| Compound | Space group | Case | Theory | Remark | Result |
|---|---|---|---|---|---|
| LaYNi2P2 | P-3m1 | - | r2SCAN | - | bare conduction-electron plasma energy Ep 3.32 eV; lowest bare plasma energy over all polarisations 1.88 eV; energy of the lowest plasmon mode 15.01 eV; absorptance averaged over the solar spectrum in the opaque limit 54 %; VLT (10 nm film) 38 %; spectral width of the hyperbolic regime 0.23 eV |
| Hf5IrNi2 | Fmmm | Ni_Hf^{0} defect (15-fold site), calculated in a cell of 32 atoms | r2SCAN+rVV10 | - | electronic density of states near the Fermi level (within about 0.4 eV) 0.873 states/eV per atom |
| SnB4O7 (tin tetraborate) | Pmn21, No. 31 | zinc substituting for boron (site 1 of 2), 1 in every 16 substituted | PBEsol | doubtful: the cell isn't fully relaxed | energy of substitution 4.9 eV |
| Fe2RhIr9 | P4/mmm | - | r2SCAN | - | calculated Eg 0.0 eV |
| LaTh3As4 | Cmmm | - | r2SCAN+rVV10 | - | reflectance at 450 nm 31 %; reflectance at 550 nm 25 %; reflectance at 633 nm 23 %; reflectance at 650 nm 22 % |
| rock-salt hafnium monocarbide | Fm-3m | for T = 300 K | r2SCAN | - | phonon frequency at which cumulative κ_lat reaches 50% of the total 139 cm^-1; phonon frequency at which cumulative κ_lat reaches 90% of the total 189 cm^-1 |
| Zr2CuZn3 | P63/mmc | - | r2SCAN | - | imaginary dielectric function ε2 (interband only) at 3 eV 10; imaginary dielectric function ε2 (interband only) at 5 eV 7.8 |
| film of Ga3PO7(11-20) on SiC2N4(100) | - | - | r2SCAN+rVV10 | - | shortest nearest-neighbour distance across the interface 1.61 angstrom |